HSE06 hybrid DFT gives cubic F1 Rb3 Te1 (#221) (+3% (001) biaxial strain, out-of-plane dimension fixed) a wavenumber of the lowest-lying optical phonon at the Brillouin zone centre (negative if imaginary) of 39.47 cm^-1.